Calculated properties

1. AuNaS (Cmcm): PET-OMAD-S (machine-learned potential) Hill-averaged shear modulus G_H 7.77 GPa, Young's modulus (Voigt–Reuss–Hill average) 20.81 GPa, Poisson's ratio (Voigt–Reuss–Hill average) 0.340, longitudinal wave velocity of the polycrystalline aggregate 2.286 km s⁻¹, polycrystalline shear wave velocity 1.125 km s⁻¹, θ_D from the mean sound velocity 132.8 K
2. S₆SeTeZn₈ (Pm): Stillinger-Weber (force field) Hill-averaged shear modulus G_H 32.03 GPa, Young's modulus (Voigt–Reuss–Hill average) 84.83 GPa, Poisson's ratio (Voigt–Reuss–Hill average) 0.324, longitudinal wave velocity of the polycrystalline aggregate 5.251 km s⁻¹, polycrystalline shear wave velocity 2.678 km s⁻¹, θ_D from the mean sound velocity 321.6 K
3. Cd₃HgS₃Se (Pm): Stillinger-Weber (force field) Hill-averaged shear modulus G_H 34.43 GPa, Young's modulus (Voigt–Reuss–Hill average) 86.63 GPa, Poisson's ratio (Voigt–Reuss–Hill average) 0.258, longitudinal wave velocity of the polycrystalline aggregate 4.276 km s⁻¹, polycrystalline shear wave velocity 2.441 km s⁻¹, θ_D from the mean sound velocity 274.0 K
4. ordered BaIn₀.₅Al₀.₅ (R3m): PET-OMat-S (machine-learned potential) Hill-averaged shear modulus G_H 6.05 GPa, Young's modulus (Voigt–Reuss–Hill average) 14.60 GPa, C11 49.35 GPa, C12 11.69 GPa, C13 -0.21 GPa, C33 3.07 GPa
5. CaClCs₂I₃ (Immm): r2SCAN Hill-averaged shear modulus G_H 6.22 GPa, Young's modulus (Voigt–Reuss–Hill average) 16.32 GPa, Poisson's ratio (Voigt–Reuss–Hill average) 0.311, longitudinal wave velocity of the polycrystalline aggregate 2.486 km s⁻¹, polycrystalline shear wave velocity 1.302 km s⁻¹
6. Fe₃Mn (R3̄m): PET-OMat-S (machine-learned potential) Hill-averaged shear modulus G_H 82.17 GPa, Young's modulus (Voigt–Reuss–Hill average) 212.3 GPa, C11 300.7 GPa, C12 113.7 GPa, C13 98.19 GPa, C33 309.5 GPa
7. Cu₇Pt₂ (P3̄1m): EAM (force field) Hill-averaged shear modulus G_H 48.97 GPa, Young's modulus (Voigt–Reuss–Hill average) 131.8 GPa, C11 237.4 GPa, C12 116.3 GPa, C13 86.58 GPa, C33 235.1 GPa
8. MgSe₃Zn₂ (Cm): PET-MAD-S 1.6 (machine-learned potential) Hill-averaged shear modulus G_H 23.77 GPa, Young's modulus (Voigt–Reuss–Hill average) 62.41 GPa, highest Gamma-point phonon wavenumber of the calculated cell 312.6 cm⁻¹, formation energy referenced to the R3m phases of MgSe and ZnSe 14.48 meV atom⁻¹, Poisson's ratio (Voigt–Reuss–Hill average) 0.313, longitudinal wave velocity of the polycrystalline aggregate 4.384 km s⁻¹
9. LuPo (P6₃/mmc): PET-MAD-S 1.6 (machine-learned potential) Hill-averaged shear modulus G_H 24.90 GPa, Young's modulus (Voigt–Reuss–Hill average) 64.01 GPa, C11 73.92 GPa, C12 33.13 GPa, C13 35.77 GPa, C33 93.17 GPa
10. ZrMoV4 (F-43m): PET-OMat-S (machine-learned potential) Hill-averaged shear modulus G_H 27.15 GPa, Young's modulus (Voigt–Reuss–Hill average) 76.91 GPa, C11 188.9 GPa, C12 135.0 GPa, C44 27.27 GPa, Poisson's ratio (Voigt–Reuss–Hill average) 0.416
11. CdHgS₃Zn (P3m1): PET-MAD-S 1.6 (machine-learned potential) Hill-averaged shear modulus G_H 18.31 GPa, Young's modulus (Voigt–Reuss–Hill average) 49.98 GPa, C11 86.64 GPa, C12 46.34 GPa, C13 44.97 GPa, C33 111.2 GPa
12. Al₂TaW₅ (P4̄m2): PET-OMAD-S (machine-learned potential) Hill-averaged shear modulus G_H 117.6 GPa, Young's modulus (Voigt–Reuss–Hill average) 302.1 GPa, C11 454.7 GPa, C12 128.1 GPa, C13 124.0 GPa, C33 437.2 GPa
13. GeNiO₆Y₂ (R3̄): PET-OMat-S (machine-learned potential) Hill-averaged shear modulus G_H 53.52 GPa, Young's modulus (Voigt–Reuss–Hill average) 141.2 GPa, C11 263.7 GPa, C12 139.9 GPa, C13 56.72 GPa, C33 183.7 GPa
14. AuGaS₂ (P4₂/m), cell parameters taken from AuAlS₂: PBEsol (remark: doubtful: it relaxed to a cell whose proportions differ from the given one's by over 8%) Hill-averaged shear modulus G_H 7.59 GPa, Young's modulus (Voigt–Reuss–Hill average) 19.49 GPa, C11 18.37 GPa, C12 4.61 GPa, C13 12.06 GPa
15. Ga₂SSe₂ (Cm): PET-MAD-S 1.6 (machine-learned potential) Hill-averaged shear modulus G_H 15.97 GPa, Young's modulus (Voigt–Reuss–Hill average) 39.01 GPa, highest Gamma-point phonon wavenumber of the calculated cell 368.5 cm⁻¹, formation energy referenced to the Cm phases of Ga₂S₃ and Ga₂Se₃ 8.792 meV atom⁻¹, Poisson's ratio (Voigt–Reuss–Hill average) 0.221, longitudinal wave velocity of the polycrystalline aggregate 3.273 km s⁻¹
16. HfSbTi (P6̄2m): PET-OMAD-S (machine-learned potential) Hill-averaged shear modulus G_H 45.35 GPa, Young's modulus (Voigt–Reuss–Hill average) 121.2 GPa, C11 182.3 GPa, C12 82.32 GPa, C13 109.4 GPa, C33 143.6 GPa
17. PtTe₂ (Fd3̄m): PBEsol Hill-averaged shear modulus G_H 13.92 GPa, Young's modulus (Voigt–Reuss–Hill average) 36.51 GPa, C11 46.94 GPa, C12 25.03 GPa, C44 16.33 GPa, Poisson's ratio (Voigt–Reuss–Hill average) 0.312
18. Hf3ZrTa4Nb4 (Cm): PET-OMat-S (machine-learned potential) Hill-averaged shear modulus G_H 38.48 GPa, Young's modulus (Voigt–Reuss–Hill average) 105.7 GPa, highest Gamma-point phonon wavenumber of the calculated cell 181.2 cm⁻¹, formation energy referenced to the P3m1 phases of HfTaNb and ZrTaNb 0.122 meV atom⁻¹, Poisson's ratio (Voigt–Reuss–Hill average) 0.373, longitudinal wave velocity of the polycrystalline aggregate 3.948 km s⁻¹
19. NiRu₂Ti (I4̄m2): SevenNet-0 (machine-learned potential) Hill-averaged shear modulus G_H 33.94 GPa, Young's modulus (Voigt–Reuss–Hill average) 96.75 GPa, C11 245.6 GPa, C12 204.8 GPa, C13 199.7 GPa, C33 241.4 GPa
20. AlInMgS₃Se (P1): PET-OMAD-S (machine-learned potential) Hill-averaged shear modulus G_H 16.96 GPa, Young's modulus (Voigt–Reuss–Hill average) 43.75 GPa, highest Gamma-point phonon wavenumber of the calculated cell 436.7 cm⁻¹, formation energy referenced to the I4̄ phases of MgInAlSe₄ and MgInAlS₄ 2.528 meV atom⁻¹, Poisson's ratio (Voigt–Reuss–Hill average) 0.289, longitudinal wave velocity of the polycrystalline aggregate 4.139 km s⁻¹
21. AgBr₆Na₂Y (R3): PBEsol Hill-averaged shear modulus G_H 5.29 GPa, Young's modulus (Voigt–Reuss–Hill average) 13.78 GPa, C11 24.37 GPa, C12 10.67 GPa, C13 6.00 GPa, C33 15.57 GPa
22. Ga₂Hf₅N₂Zr (Amm2): PET-MAD-S 1.6 (machine-learned potential) Hill-averaged shear modulus G_H 89.25 GPa, Young's modulus (Voigt–Reuss–Hill average) 217.9 GPa, Poisson's ratio (Voigt–Reuss–Hill average) 0.221, longitudinal wave velocity of the polycrystalline aggregate 4.624 km s⁻¹, polycrystalline shear wave velocity 2.768 km s⁻¹, θ_D from the mean sound velocity 358.8 K
23. Ag₂SeTeTl₂ (P6̄m2): MACE-MPA-0 (machine-learned potential) Hill-averaged shear modulus G_H 10.08 GPa, Young's modulus (Voigt–Reuss–Hill average) 27.18 GPa, C11 61.44 GPa, C12 43.59 GPa, C13 16.16 GPa, C33 28.98 GPa
24. Y2NiPtC (P4/mmm): MACE-MPA-0 (machine-learned potential) Hill-averaged shear modulus G_H 46.72 GPa, Young's modulus (Voigt–Reuss–Hill average) 123.6 GPa, C11 178.7 GPa, C12 69.45 GPa, C13 69.53 GPa, C33 291.6 GPa